DFT results

Nb2CoP [P21/m] by r²SCAN -> mass density 7.93 g/cm^3, energy relative to competing phases 13 meV per atom, cohesive energy 5.94 eV/atom, density of states at the Fermi energy 0.53 per eV per atom
ZnZr3C2 [P63/mmc] by r²SCAN -> mass density 6.358 g/cm^3, average nearest-neighbour interatomic distance 2.410 Å, unit cell dimension a 3.335 Å, length of lattice vector c 19.69 Å, mean bond length between the Zn site and its 12 nearest neighbours 3.172 Å
orthorhombic CsCdAuS<sub>2</sub> [Cmme] by r²SCAN -> mass density 5.84 g/cm^3, energy relative to competing phases -12 meV per atom, cohesive energy 3.10 eV/atom
orthorhombic Mo<sub>3</sub>WIr<sub>2</sub>Cu<sub>2</sub> [C222] by r²SCAN -> mass density 14.34 g/cm^3, average nearest-neighbour interatomic distance 2.633 Å, unit cell dimension a 5.266 Å, unit cell dimension b 8.202 Å, length of lattice vector c 5.272 Å, W–neighbour distance averaged over the 12 closest atoms 2.725 Å
amorphous 48.2ZnO·20.5In<sub>2</sub>O<sub>3</sub>·31.3SnO<sub>2</sub> by r²SCAN+rVV10 (remark: a learned potential made the glass) -> ρ 6.441 g/cm^3, Young's modulus E 115.253 GPa, average cation coordination number 5.258, average bond length 2.084 Å, formation energy -1.709 eV/atom
HgO [P63mc] by r²SCAN -> mass density 10.32 g/cm^3, average nearest-neighbour interatomic distance 2.220 Å, unit cell dimension a 3.772 Å, mean bond length between the Hg site and its 4 nearest neighbours 2.264 Å [lab value: HgO (Pnma): density = 11.14 g/cm³ (293 K, red form)]
monoclinic Hg<sub>4</sub>STe<sub>2</sub>Se [Cm] by r²SCAN -> mass density 7.703 g/cm^3, average nearest-neighbour interatomic distance 2.680 Å, unit cell dimension a 16.52 Å, unit cell dimension b 4.473 Å, length of lattice vector c 7.702 Å, β (conventional cell) 117.7 deg
rhombohedral LiMg<sub>2</sub>AtO<sub>6</sub> [R3] by r²SCAN -> mass density 5.30 g/cm^3, ΔE<sub>f</sub> with SOC -1.546 eV/atom
orthorhombic Zr<sub>3</sub>Mn<sub>3</sub>Co<sub>3</sub>Si<sub>2</sub>Ge [Imm2] by r²SCAN -> mass density 7.826 g/cm^3, average nearest-neighbour interatomic distance 2.556 Å, unit cell dimension a 4.206 Å, unit cell dimension b 12.62 Å, length of lattice vector c 5.951 Å, Ge–neighbour distance averaged over the 8 closest atoms 2.602 Å
tetragonal Ba<sub>3</sub>FeSbO<sub>7</sub> [I4mm] by r²SCAN+U -> mass density 6.43 g/cm^3, energy relative to competing phases 2 meV per atom
Zr<sub>52</sub>Cu<sub>48</sub> metallic glass by r²SCAN (remark: a learned potential made the glass) -> ρ 7.345 g/cm^3, mean coordination number (MCN) 12.09, average bond length 2.916 Å, formation energy -0.046 eV/atom
monoclinic Co<sub>6</sub>Mn<sub>5</sub>Fe [C2/m] by GGA-PBEsol (remark: doubtful) -> mass density 9.334 g/cm^3, average nearest-neighbour interatomic distance 2.409 Å, unit cell dimension a 8.456 Å, unit cell dimension b 4.841 Å, length of lattice vector c 7.264 Å, β (conventional cell) 125.0 deg
hexagonal LuLiO<sub>2</sub> [P6<sub>3</sub>/mmc] by r²SCAN -> mass density 6.267 g/cm^3, average nearest-neighbour interatomic distance 1.887 Å, unit cell dimension a 3.379 Å, length of lattice vector c 11.47 Å, mean bond length between the Li site and its 2 nearest neighbours 1.770 Å
cubic KTeO<sub>3</sub> [Fm-3m] by r²SCAN+rVV10 -> mass density 5.30 g/cm^3, energy relative to competing phases 71 meV per atom, cohesive energy 3.81 eV/atom
Co<sub>71</sub>Ta<sub>6</sub>B<sub>23</sub> metallic glass by r²SCAN (remark: a learned potential made the glass) -> ρ 9.231 g/cm^3, formation energy -0.018 eV/atom
MnFe2Ge2 [Pmma] by r²SCAN -> mass density 7.36 g/cm^3, energy relative to competing phases 65 meV per atom, cohesive energy 4.11 eV/atom, density of states at the Fermi energy 0.45 per eV per atom